compound	space group	system	functional	result
CaMg₅Se₆	C2/m, monoclinic	at 300 K	r2SCAN	cubic anharmonic force as a percentage of the harmonic force at classical thermal displacements 20; 4ph percentage of the scattering rate of heat-carrying modes 12
ordered Ba₀.₅Ca₀.₅Ga₂O₄	Imm2, orthorhombic	-	r2SCAN	bulk elastic modulus 92 GPa
Ca₃In₃Sn₂	Cmcm, orthorhombic	-	HSE06	density of states N(E) averaged over approximately E_F ± 0.4 eV 0.414 states/eV per atom
AlPSe	P2₁/m, monoclinic	-	r2SCAN+rVV10	NN Al–P separation 2.33 Å; NN Al–Se separation 2.41 Å
Ti₃Zn	Pm3̄m, cubic	-	r2SCAN	shear modulus 55 GPa; elastic modulus 142 GPa
LaZr₅Al₄	P4/mmm, tetragonal	-	PBEsol	density of states N(E) averaged over approximately E_F ± 0.2 eV 0.802 states/eV per atom; polycrystalline shear modulus in the Voigt-Reuss-Hill approximation 43.95 GPa; Young's modulus E in the Hill approximation 113.9 GPa; C11 153.8 GPa; C12 56.18 GPa; C13 71.20 GPa
Rb2BaPaSe4	P2/m	-	r2SCAN+rVV10	Pa spin moment magnitude (with SOC) 0.90 Bohr magnetons
Hf4C3P	R-3m	-	r2SCAN	electronic density of states at the Fermi level N(E_F) 0.13 per eV per atom